DFT results

A F vacancy in tetragonal AgBaFSe (P4/nmm, no. 129) was studied in r²SCAN with HSE06 band edges, where its transition level above valence band (+1/0) equals 2.04 eV and its transition level below conduction band (+1/0) equals 0.23 eV.
rhombohedral BiIn2Te (R-3m, no. 166) was studied in DFT-r2SCAN, where its phonon energy below which half of the resistivity at 77 K lies equals 8.5 meV.
tetragonal Br2CuO2Sr2 (I4/mmm, no. 139) was studied in r²SCAN+rVV10, where its hole mass (in the ab plane) equals 0.39 m_e.
Within DFT-PBEsol, B2 AgSc is found to have a bulk modulus of 92 GPa.
Within HSE06+SOC, electrons in Bi2In2Se5 (P-3m1) is found to have a Seebeck coefficient at 600 K (doping 1e+18 per cm³) of 13 μV/K, a Seebeck coefficient at 600 K (doping 1e+19 per cm³) of 13 μV/K, a Seebeck coefficient at 600 K (doping 1e+20 per cm³) of 9 μV/K and a Seebeck coefficient at 600 K (doping 1e+21 per cm³) of -31 μV/K.
Within DFT-r2SCAN, Ca2NiCoN2 (Pmmm) is found to have a bulk modulus of 105 GPa.
Bi6HfO8(PO4)2 (C2) was studied in DFT-r2SCAN, where its energy above hull equals 0.0 meV/atom, its cohesive energy equals 4.89 eV/atom, its density equals 8.15 g/cm³ and its formation energy with spin-orbit coupling equals -1.885 eV/atom.
Electron carriers in orthorhombic Ba2GeS4 (Pnma, no. 62) was studied in r²SCAN+SOC, where its Seebeck coefficient at 300 K (doping 1e+18 per cm³) equals -492 μV/K, its Seebeck coefficient at 300 K (doping 1e+19 per cm³) equals -298 μV/K, its Seebeck coefficient at 300 K (doping 1e+20 per cm³) equals -131 μV/K and its Seebeck coefficient at 300 K (doping 1e+21 per cm³) equals -31 μV/K.
Within r²SCAN+rVV10 with HSE06 band edges, fluorite thorium dioxide (111)/cubic ceria(111) is found to have a valence offset (film less substrate) of -0.0525 eV and a conduction offset (film less substrate) of 2.50 eV.
Within DFT-r2SCAN, tetragonal AgAu2Mg (I-4m2, no. 119) is found to have an interband ε2 (3 eV) of 7.3 and an interband ε2 (5 eV) of 3.9.
Within DFT-r2SCAN, orthorhombic BaCaF5 (Pmmm, no. 47) is found to have a states at the Fermi level per eV per atom of its element (Ba 5d) of 0.025, a states at the Fermi level per eV per atom of its element (Ca 3d) of 0.015 and a states at the Fermi level per eV per atom of its element (F 2p) of 0.77.
orthorhombic BiCuO3 (Pnma, no. 62) (300 K) was studied in DFT-r2SCAN, where its lattice thermal conductivity equals 4.8 W/(m K), its isotopically pure lattice thermal conductivity equals 4.8 W/(m K), its lattice thermal conductivity in 100 nm grains equals 3.3 W/(m K), its lattice thermal diffusivity equals 2.1 mm²/s, its isochoric heat capacity equals 2.24 MJ/(m³ K) and its heat capacity weighted anharmonic linewidth percent of frequency equals 1.8.
tetragonal AlHf4Ru5 (P4/mmm, no. 123) was studied in DFT-r2SCAN, where its formation energy equals -0.85 eV/atom.
Within DFT-r2SCAN, Zn substituting for Ni in hcp Ni (P63/mmc) (1 in 36) is found to have a substitution energy of -0.40 eV.
Within r²SCAN+U, monoclinic O11SrV6 (Cc, no. 9) is found to have a bulk modulus of 191 GPa.
Within DFT-r2SCAN, orthorhombic Mg6PdPt5 (Cmmm, no. 65) is found to have a states at Fermi level with spin-orbit coupling of 0.21 per eV per atom.
monoclinic As35Ga17In18MnSe (Pm, no. 6) was studied in r²SCAN+rVV10, where its bulk modulus equals 66 GPa.
Within r²SCAN+rVV10 with HSE06 band edges, Te vacancy in GaTeCl (Pnnm) (remark: further charges may be stable) is found to have an emission width at 300 K (electron capture at charge +2) of 0.52 eV.
Ba2ZrNbO6 (Fm-3m) was studied in DFT-PBEsol, where its formation energy equals -3.16 eV/atom.
Within r²SCAN+rVV10 with HSE06 band edges, tetragonal CsAgO(110)/orthorhombic MgTe2O5(010) is found to have a valence offset (film less substrate) of 0.07 eV and a conduction offset (film less substrate) of -0.46 eV.
Cs2CdV2O6Cl2 (Cm) was studied in DFT-r2SCAN, where its elastic constant (C11) equals 46.7 GPa, its elastic constant (C12) equals 11.6 GPa, its elastic constant (C13) equals 12.4 GPa, its elastic constant (C22) equals 63.9 GPa, its elastic constant (C23) equals 18.3 GPa and its elastic constant (C33) equals 29.4 GPa.
TlMnF4 (C2/c) was studied in r²SCAN+U and HSE06, where its electronic permittivity equals 3.02, its ionic permittivity equals 10.9, its refractive index equals 1.74, its birefringence equals 0.008, its reflectance below the gap equals 0.073 and its electronic polarisability equals 8.71 Å³ per formula unit.
Within r²SCAN+SOC, tetragonal AuO2Rb5Se (P4/mmm, no. 123) is found to have a valence spin splitting of 0.00 meV, a valence spin splitting coefficient α of 0.00 eV Å, a conduction spin splitting of 0.00 meV and a conduction spin splitting coefficient α of 0.00 eV Å.
DyRh2B2C (I4/mmm) was studied in DFT-r2SCAN, where its volume equals 12.2 Å³/atom.
Within DFT-r2SCAN, tetragonal Al4MnNi3 (P4/mmm, no. 123) is found to have an interband ε2 (3 eV) of 13 and an interband ε2 (5 eV) of 8.7.
tetragonal Ba2NRuZn (P4/mmm, no. 123) was studied in r²SCAN+rVV10, where its permittivity at 633 nm (ε1) equals -6.1 and its permittivity at 633 nm (ε2) equals 12.
Within DFT-r2SCAN, tetragonal NiVZn (I4mm, no. 107) is found to have a wavelength (dip in reflectance) of 610 nm and a reflectance (dip in reflectance) of 51 %.
trigonal AuGeSb (P3m1, no. 156) was studied in SOGGA, where its volume equals 21.0 Å³/atom.
Within r²SCAN0, rhombohedral Ag2Cl6KY (R-3, no. 148) (fixed KAg2BiCl6 cell) is found to have a theoretical smallest direct gap of 5.843 eV.
WMoSSe3 (Pm) was studied in r²SCAN+D3(BJ) (remark: doubtful), where its electron effective mass equals 0.65 m_e.
C incorporated on the N sublattice in rhombohedral Al3NO3 (R-3m, no. 166) (in the growth environment that most promotes this defect) was studied in r²SCAN with HSE06 band edges, where its formation energy with Fermi level at valence band top (charge 0) equals 2.45 eV and its formation energy with Fermi level at valence band top (charge -1) equals 5.33 eV.
tetragonal Mg4O5V (I4/m, no. 87) was studied in r²SCAN+U, where its volume equals 9.5 Å³/atom.